{"formula": "Rb2SnZn2Te4 (010) surface", "sg": "C2/m", "case": "8.9 Å slab", "xc": "r²SCAN+D3(BJ)+SOC", "remark": "doubtful: it includes the strain energy of another functional's geometry", "E_surf [J/m²]": 0.35}
{"formula": "ZrTi2Pt2NiGe3", "sg": "P1", "case": "P1 order with 56% unlike pairs", "xc": "PET-OMat-S+D3(BJ) (machine-learned potential)", "volume per atom [Å³ per atom]": 17.1}
{"formula": "BaZn2Sn2O7", "sg": "I4/mmm", "xc": "DFT (r2SCAN)", "effective mass of electrons [m0]": 0.27}
{"formula": "MgGa2Se3Te", "sg": "P1", "case": "P1 ordering, 42% unlike pairs", "xc": "PET-OMat-S (machine-learned potential)", "Voigt–Reuss–Hill shear modulus [GPa]": 17.02, "E_VRH [GPa]": 42.87, "maximum zone-centre vibrational frequency of the computational cell [cm^-1]": 272.5, "energy difference ΔE with respect to the P1 arrangement having 50% dissimilar-atom pairs [meV atom⁻¹]": 3.533, "Poisson's ratio (Voigt–Reuss–Hill average)": 0.260, "v_L (polycrystal) [km s⁻¹]": 3.433}
{"formula": "ReO3-type tungsten trioxide", "xc": "DFT (r2SCAN)", "number of 5d electrons per tungsten atom in filled states": 3.0, "mean energy of the filled tungsten 5d states measured from the valence band edge [eV]": -4.64, "number of 2p electrons per oxygen atom in filled states": 4.8, "mean energy of the filled oxygen 2p states measured from the valence band edge [eV]": -2.86}
{"formula": "YAg on diamond(110)", "xc": "r²SCAN with HSE06 band edges", "remark": "this method failed its lab check", "Φ_Bn [eV]": 4.18, "Φ_Bp [eV]": 1.12}
{"formula": "TmCuPb", "sg": "P6_3mc", "case": "conduction-band electrons", "xc": "r²SCAN with spin–orbit coupling", "remark": "The undoped crystal's own electrons and holes change the coefficient by 10 μV/K or more up to 10²¹ per cm³ at 300 K, up to 10²¹ at 600 K and up to 10²¹ at 900 K, and the second set's often at heavier doping and lower temperature too. Those values hang on the overlap, and on giving electrons and holes the same relaxation time. r2SCAN can close a real gap. In the DFT code and without spin-orbit coupling, HSE06 gives these bands no gap", "(S²σ/τ)_max at room temperature [×10¹⁰ W/(m K² s)]": 1.9, "(S²σ/τ)_max at T = 600 K [×10¹⁰ W/(m K² s)]": 7.7, "(S²σ/τ)_max at T = 900 K [×10¹⁰ W/(m K² s)]": 16}
{"formula": "Sr2OPo", "sg": "P4/nmm", "xc": "DFT-PBEsol", "volume per atom [Å³ per atom]": 27.3}
{"formula": "NaLi2AsSe4", "sg": "I-42m", "xc": "r²SCAN+rVV10 shifted to the HSE06 gap", "calculated excess of the optical onset over the energy gap [eV]": 0.84, "direct absorption onset at α = 10 μm⁻¹ [eV]": 3.01, "direct-transition absorption coefficient α(589 nm) [per μm]": 0.080, "ideal solar conversion efficiency of a 0.5 micron thick PV cell without phonon-assisted absorption [%]": 9.0}
{"formula": "Au2Al2SeS3", "sg": "P1", "xc": "hybrid DFT (HSE06)", "formation energy from the elements [eV/atom]": -0.74}
{"formula": "Ag5Zn2Sn", "sg": "Immm", "xc": "DFT (r2SCAN)", "number of 4d electrons per silver atom in filled states": 9.9, "silver 4d band centre (filled states only, Fermi level at zero) [eV]": -5.07, "number of 3d electrons per zinc atom in filled states": 10, "zinc 3d band centre (filled states only, Fermi level at zero) [eV]": -7.78, "number of 5s electrons per tin atom in filled states": 1.7, "tin 5s band centre (filled states only, Fermi level at zero) [eV]": -7.05}
{"formula": "Fe5Ni4", "sg": "I4/mmm", "xc": "DFT (r2SCAN)", "d(log moment)/d(log volume)": 0.54, "inverse volume compressibility [GPa]": 186}
{"formula": "CrMoSe2S2", "sg": "P-6m2", "xc": "r²SCAN+rVV10", "avg. Bader vol. (Cr) [Å³]": 9.9, "avg. Bader vol. (Mo) [Å³]": 12.6, "avg. Bader vol. (Se) [Å³]": 24.2, "avg. Bader vol. (S) [Å³]": 21.6}
{"formula": "Sr3YFeO6", "sg": "R-3c", "xc": "r²SCAN+U", "single-axis rms displacement u_rms (Sr, 0 K) [Å]": 0.039, "single-axis rms displacement u_rms (Y, 0 K) [Å]": 0.034, "single-axis rms displacement u_rms (Fe, 0 K) [Å]": 0.039, "single-axis rms displacement u_rms (O, 0 K) [Å]": 0.059}
{"formula": "La3P2O", "sg": "Pnma", "xc": "DFT (r2SCAN)", "avg. Bader vol. (La) [Å³]": 22.7, "avg. Bader vol. (P) [Å³]": 34.0, "avg. Bader vol. (O) [Å³]": 13.6}
{"formula": "KLiF2", "sg": "P4/nmm", "xc": "DFT (r2SCAN)", "DOS effective mass m_d* of the conduction band [m0]": 0.62, "effective density of states in the conduction band at room temperature [per cm³]": 1.2e+19, "ΔE to next CB [eV]": 1.68, "effective mass (holes) [m0]": 2.3, "hole DOS effective mass [m0]": 9.5, "valence band effective density of states N_v at room temperature [per cm³]": 7.4e+20}